r2SCAN meta-GGA run on TaTiMo4 [No. 164] finished: (ρλ)_c = 7.356 10⁻¹⁶ Ω m²